Calculations on tetragonal RbTlCaBr₄ in I4mm with r2SCAN+rVV10 yield an electron effective mass m* of 1.20 m_0. Calculations on tetragonal Ba₂Ca₄HfO₈ in I4/mmm with r2SCAN meta-GGA yield an electron effective mass m* of 0.62 m_0. With r2SCAN+rVV10, we obtain for tetragonal ordered Ba₀.₂₅Ca₀.₇₅Se in P4/mmm an electron effective mass m* of 0.43 m_0. Calculations on PdGeRuO6 in P42nm with r2SCAN meta-GGA yield an electron effective mass m* of 3.00 m_0.